formula; symmetry; functional; result
CdZn3Se4; P-43m; WC; "unit-cell volume 195.3 Å³; number of formula units Z 1"
tetragonal Tl3Ge2Cl7; I4/mmm, #139; r²SCAN+rVV10; "unit-cell volume 685.2 Å³; number of atoms in the cell 24; volume per atom 28.55 Å³"
monoclinic AlZnNi3La; P2/m, #10; OFR2; "unit-cell volume (6 atoms) 91.46 Å³; volume per atom 15.24 Å³"
orthorhombic SnHg2GeAs4; Fmm2, #42; PBEsol; "unit-cell volume 857.2 Å³; number of formula units Z 4"
Pd3PtCu4; Im-3m; MACE-MPA-0 (machine-learned potential); "unit-cell volume 220.6 Å³; number of formula units Z 2; volume per atom 13.79 Å³"
trigonal WGaLaO6; P312, #149; PBEsol; "unit-cell volume 118.4 Å³; number of formula units Z 1"
monoclinic Hf4Te3Se; C2, #5; SG4; "unit-cell volume 347.6 Å³; number of formula units Z 2"
CoPt4Ni3Si8; Pm; PBE; "unit-cell volume (Z = 1) 219.5 Å³; volume per atom 13.72 Å³"